Compound & Space group & Functional & Result \\
\hline
BaCa & R-3m & DFT-PBEsol & unit cell volume (hexagonal axes) 290.3 Å³; number of atoms in the cell 6 \\
GaNaGe₂O₆ & #15 & DFT-r2SCAN & unit cell volume 456.0 Å³; number of formula units Z 4 \\
Au₂SrGeSe₄ & #23 & DFT-r2SCAN & cell volume 437.9 Å³; number of formula units Z 2 \\
Na₂GeN₂ & #139 & DFT-r2SCAN & unit cell volume 162.7 Å³; number of atoms in the cell 10 \\
In₉Co₂Ca & #191 & DFT-r2SCAN & unit cell volume (Z = 1) 274.1 Å³ \\
Mg4HgO5 & P3m1 & DFT-r2SCAN & volume of the conventional unit cell 321.3 Å³; number of formula units Z 3; volume per atom 10.71 Å³ \\
CdCa₂O₃ & #164 & DFT-r2SCAN & cell volume 81.64 Å³; number of formula units Z 1 \\
NaLaS₂ & #160 & DFT-PBEsol & volume of the unit cell (hexagonal axes) 307.6 Å³; number of atoms in the cell 12 \\
Pd₂V₃ & #139 & BEEF-vdW & unit cell volume 143.6 Å³; number of atoms in the cell 10 \\
InCl3 & C2/m & vdW-DF-C09 & unit cell volume (Z = 4) 410.8 Å³; volume per atom 25.67 Å³ \\
Y2ZrSiO7 & Cm & DFT (LDA) & unit cell volume 310.1 Å³; number of formula units Z 2 \\
TlNa₂As & #11 & DFT-PBEsol & unit cell volume 203.9 Å³; number of atoms in the cell 8; volume per atom 25.49 Å³ \\
CaPdZnGe & R3m & DFT (LDA) & conventional cell volume (hexagonal axes) 231.3 Å³; number of atoms in the cell 12; volume per atom 19.27 Å³ \\
chalcopyrite InAgSe₂ & #122 & r²SCAN+rVV10 & unit cell volume (Z = 4) 441.6 Å³; volume per atom 27.60 Å³ \\
Li2Cu2O3 & P2/m & DFT-r2SCAN & volume of the conventional unit cell 67.97 Å³; number of formula units Z 1 \\
Cd2Mg3S3Se2 & R3m & DFT (LDA) & cell volume (hexagonal axes) 722.5 Å³; number of formula units Z 3 \\
ZnCu₂La₂ & #71 & r²SCAN+rVV10 & cell volume V (Z = 2) 214.0 Å³ \\
BN & #42 & rev-vdW-DF2 & unit cell volume (8 atoms) 72.11 Å³; volume per atom 9.014 Å³ \\
SnHfZn₂N₄ & #7 & PET-MAD-S 1.6 (machine-learned potential) & unit cell volume 214.4 Å³; number of atoms in the cell 16 \\
NaAuSe & Cmcm & DFT-r2SCAN & cell volume V 302.4 Å³; number of atoms in the cell 12 \\
MoPb₂O₅ & #12 & DFT-r2SCAN & unit-cell volume (Z = 4) 559.7 Å³ \\
LiSbTi₂O₆ & #146 & DFT-PBE & unit-cell volume (hexagonal axes, Z = 3) 352.8 Å³; volume per atom 11.76 Å³ \\
TiMoFe & Imma & DFT-r2SCAN & conventional cell volume 172.7 Å³; number of atoms in the cell 12; volume per atom 14.39 Å³ \\
Au₇Fe & #225 & DFT-r2SCAN & cell volume (Z = 4) 547.9 Å³ \\